## Au4 Ga2 Na1 (space group P21/c)
r²SCAN results
theoretical E_g: 0.00 eV

## aluminium oxyfluoride (AlOF) (space group Pmmn)
GW (G₀W₀@r2SCAN) results
theoretical E_g: 9.71 eV